DFT results

[the Bethe-Salpeter equation (on r2SCAN's bands)] Sm(OH)2Cl (Pnma): BSE binding energy of the lowest singlet exciton = 0.726 eV, exciton singlet–triplet splitting = 49.7 meV, energy of the first non-dark singlet exciton relative to the lowest singlet = 432 meV, energy offset ΔE of the lowest optically bright exciton from the lowest singlet state = 432 meV